* Zr2TaAlB8 [P6/mmm, #191]: r²SCAN energy above hull 52 meV/atom, cohesive energy 6.73 eV/atom, states at Fermi level 0.19 per eV per atom, unenhanced Sommerfeld coefficient 5.5 mJ/(mol K²), density 6.92 g/cm³, formation energy with spin-orbit coupling -0.693 eV/atom
* Tm3Cu4Ge4 [Immm, #71]: PET-OMat, by thermodynamic integration melting point by a universal potential 1484 K, heat of fusion by a universal potential 323 kJ/mol, change of volume on melting by a universal potential 10.0 %
* GdZrAu2Ga2 [P-6m2, #187]: r²SCAN energy above hull 8 meV/atom, cohesive energy 4.47 eV/atom, states at Fermi level 0.42 per eV per atom, unenhanced Sommerfeld coefficient 5.94 mJ/(mol K²), density 10.92 g/cm³, formation energy with spin-orbit coupling -0.794 eV/atom
* α″-Fe8N: r²SCAN isochoric heat capacity (50 K) 25.2 J/(mol K), isochoric heat capacity (100 K) 96.3 J/(mol K), isochoric heat capacity (200 K) 168.3 J/(mol K), isochoric heat capacity (298 K) 194.4 J/(mol K), isochoric heat capacity (600 K) 216.0 J/(mol K), isochoric heat capacity (1000 K) 221.4 J/(mol K)